DFT results

Formula, Symmetry, Method, Mean clamped-ion dielectric constant, Mean linear expansion coefficient α at 300 K [10⁻⁶/K], Entropy at 298.15 K [J/(mol K)], Static refractive index n(0) averaged over directions, Extraordinary minus ordinary refractive index
cubic AgLi3Br4, Pm-3m, PBEsol, 4.298, 37.46, 335.04, 2.073, 0.000